First-principles data

Task: estimate the r2SCAN result for the 193Ir Mössbauer spectrum of Sc6IrAu5 (Cmmm).
Answer: chemical isomer shift of Ir relative to iridium metal 1.67 mm/s

Q: What does r²SCAN+rVV10 give for C4H8CdO6 (P21/c)?
A: The Pugh's ratio B/G is 2.03, the longitudinal sound velocity is 3.96 km/s, the shear-wave speed c_s is 2.16 km/s, the average acoustic velocity is 2.41 km/s, the Debye temperature θ_D is 347 K and the κ_L,min is 1.1 W m⁻¹ K⁻¹.

Task: estimate the r2SCAN result for Ti2Cu2WRu3 (#99) (at the lattice parameters of Ta2Ti2WRu3).
Answer: elastic stiffness constant C44 69.32 GPa, ν_VRH 0.217, longitudinal wave speed c_L in a polycrystal 4.167 km/s, v_t (polycrystal) 2.505 km/s and elastic Debye temperature θ_D 331.2 K

Q: What does r2SCAN give for zinc pyrosulfate (#2)?
A: The average volume per atom is 13 Å3/atom.

Q: What does r2SCAN give for HfZrSi2 (P4/mmm)?
A: The average volume per atom is 19 Å3/atom.

Task: estimate the r²SCAN+rVV10 result for a (221)-oriented surface of Ba6Bi3O (#36) (top layer 2 Ba, then Ba).
Answer: E_vac − E_F 2.1 eV

Task: estimate the r²SCAN+rVV10 result for amorphous Ti88Bi12 oxide (remark: a learned potential made the glass).
Answer: Cahill-Pohl lower limit to the thermal conductivity at 300 K 1.1 W m⁻¹ K⁻¹, Cahill-Pohl minimum thermal conductivity at high temperature 1.2 W m⁻¹ K⁻¹, longitudinal sound velocity v_l 5.67 km/s and S-wave velocity 2.92 km/s

Task: estimate the HSE06 with spin–orbit coupling result for electrons in Ba5SrO6 (#12).
Answer: maximum PF/τ at 300 K 11 ×10¹⁰ W/(m K² s), maximum PF/τ at 600 K 29 ×10¹⁰ W/(m K² s) and maximum PF/τ at 900 K 49 ×10¹⁰ W/(m K² s)

Task: estimate the r²SCAN+rVV10 result for BaCuScTe2Se (#63).
Answer: m_h* (∥ a) 0.24 m₀, hole effective mass along the b axis 0.74 m₀ and m*_h,∥c 1.0 m₀

Task: estimate the LDA result for TiPtS3Se (#156) (biaxial ε_∥ = -1.6%, (0001) plane) (remark: doubtful: the gap is so narrow that the bands may be crossed or inverted).
Answer: calculated minimum vertical band gap 0.377 eV

Task: estimate the r2SCAN result for Hf2TiPd4As4 (#6).
Answer: Bader volume averaged over Hf sites 13.6 Å3, Bader volume averaged over Ti sites 10.9 Å3, Bader volume averaged over Pd sites 18.0 Å3 and Bader volume averaged over As sites 20.8 Å3

Q: What does r2SCAN give for Sr3Cu2Al9 (#71)?
A: The L* is 81, the CIELAB a* (+ red, − green) is 1, the color parameter b* is 0.00 and the C* is 1.

Task: estimate the r2SCAN result for LiYCl4 (I41/a).
Answer: E_above_hull 10 meV/atom, E_coh 4.25 eV atom⁻¹ and calculated density 2.92 g/cc

Task: estimate the r2SCAN result for Sc3Co3Ge2As (P-62m).
Answer: enthalpy of formation -0.7 eV atom⁻¹

Task: estimate the r2SCAN result for VCo2Ni (#123).
Answer: asymmetry parameter of the electric field gradient at Ni 0.00, magnitude of the Ni quadrupole coupling constant 6.16 MHz and highest zero-field quadrupole resonance frequency of the Ni nuclei 3.08 MHz

Q: What does r2SCAN give for Rh6In2Sn3B2 (#189)?
A: The number of 4d electrons per rhodium atom in filled states is 8.3, the occupied Rh 4d band center relative to the Fermi level is -2.83 eV, the number of 5s electrons per indium atom in filled states is 1.2, the occupied In 5s band center relative to the Fermi level is -5.35 eV, the number of 5p electrons per indium atom in filled states is 1.9 and the occupied In 5p band center relative to the Fermi level is -2.97 eV.